First-principles data

We ran PBEsol on Hf₂NbMo₃ [R-3m, no. 166] (biaxially strained by -2% in the (0001) plane) and found that its density of states within about 0.2 eV of the Fermi energy is 0.599 states/eV per atom, its E_strained − E_unstrained is 15.66 meV atom⁻¹ and its mean in-plane stress σ∥ (positive = tensile) is -6.885 GPa.
We ran r2SCAN on TiVN₂ [R-3m, no. 166] and found that its density of states within about 0.2 eV of the Fermi energy is 0.531 states/eV per atom and its average Fermi velocity is 4.718 10⁵ m/s.
We ran PBEsol on TiIr [P4/mmm] and found that its density of states within about 0.2 eV of the Fermi energy is 0.983 states/eV per atom and its average Fermi velocity is 4.288 10⁵ m/s.
When Mn₃CdO₄ [Pmmm, no. 47] is calculated with PBEsol+SOC (remark: not the ground state), the density of states within about 0.2 eV of the Fermi energy is 0.244 states/eV per atom, the highest spin moment of any atom is 4.463 μ_B and the magnitude of the largest atomic orbital magnetic moment is 0.001 μ_B.
When HfAuIn [P4/nmm, no. 129] is calculated with optB86b-vdW, the density of states within about 0.2 eV of the Fermi energy is 0.374 states/eV per atom.
When FeAlGe [P4/nmm, no. 129] (sheared by +2.25% between the [110] and [001] axes) is calculated with r2SCAN, the density of states within about 0.2 eV of the Fermi energy is 0.518 states/eV per atom, the E_strained − E_unstrained is 1.623 meV atom⁻¹ and the shear stress τ is 1.647 GPa.
We ran LDA on the (11-20) face of Y₃AsS₂ [P-3m1, no. 164] (film thickness 3.9 Å) (remark: doubtful) and found that its density of states within about 0.2 eV of the Fermi energy is 0.739 states/eV per atom.
When CaMg₂Pt₃ [P4/mmm, no. 123] is calculated with PBEsol, the density of states within about 0.2 eV of the Fermi energy is 0.297 states/eV per atom, the Hill-averaged shear modulus GH is 51.33 GPa, the E_VRH is 134.4 GPa, the single-crystal elastic constant C11 is 167.3 GPa, the single-crystal elastic constant C12 is 77.71 GPa and the single-crystal elastic constant C13 is 98.46 GPa.
We ran HSE06 on CdHfNbC [P2/m, no. 10] and found that its density of states within about 0.2 eV of the Fermi energy is 0.347 states/eV per atom, its Hill-averaged shear modulus GH is 85.22 GPa, its E_VRH is 211.5 GPa, its Poisson's ratio (Hill) is 0.241, its polycrystalline P-wave velocity is 5.024 km s⁻¹ and its speed of sound (shear waves, polycrystal) is 2.935 km s⁻¹.
When Y₂CoNiB₂N₂ [P-4m2, no. 115] is calculated with WC, the density of states within about 0.2 eV of the Fermi energy is 0.354 states/eV per atom.
When the (101) face of Ti₄FeZn [P4/mmm, no. 123] (film thickness 11.3 Å) is calculated with r2SCAN, the density of states within about 0.2 eV of the Fermi energy is 0.792 states/eV per atom.
We ran MS-B86bl on Nb2NiAl3 [R-3m] and found that its density of states within about 0.2 eV of the Fermi energy is 0.595 states/eV per atom.